Calculations on Ga₂SnTe₄ [I422, #97] with an independent-particle absorption spectrum (r2SCAN+rVV10, shifted to HSE06's gap) yield a long-wavelength birefringence in the independent-particle approximation of 0.057, a spread of the absorption onset energy E_onset between polarisations of 0.18 eV, a static refractive index in the independent-particle approximation of 3.85, an ion-clamped dielectric constant within the independent-particle approximation (IPA) of 14.84, a photovoltaic efficiency limit for an absorber thickness of 50 nm of 20.2 % and a calculated absorption onset offset E_onset − E_g of 0.18 eV.

With r2SCAN with independent particles and HSE06's gap, at long wavelengths, we obtain for MgZrN2 [I41/amd] a long-wavelength birefringence in the independent-particle approximation of 0.044 and a static refractive index in the independent-particle approximation of 2.70.

Calculations on Zn₃SnGeTe₅ [R3m, #160] with r2SCAN with independent particles and HSE06's gap, at long wavelengths yield a long-wavelength birefringence in the independent-particle approximation of 0.222 and a static refractive index in the independent-particle approximation of 3.71.